DFT results

compound; space group; method; remark; largest site-resolved magnetic moment [μ_B]; μ_0M_s [T]; Fermi-level spin polarization magnitude [%]; energy gain of the FM state over the most stable alternative spin configuration [meV per magnetic atom]; observed
L12 FePd3; Pm-3m; r²SCAN; -; 3.57; 0.90; 48; 87; ordered moment = 2.73 μB (Cu3Au type, for Fe, 300 K, neutron diffraction and magnetization), saturation moment per atom = 1.1 μB (Cu3Au type, atomically ordered, low temperature)
Cu1 S4 Sb1 Ti1; P3m1; r2SCAN+rVV10; the magnetic order is undecided; 0.28; 0.03; 68; 0.0; -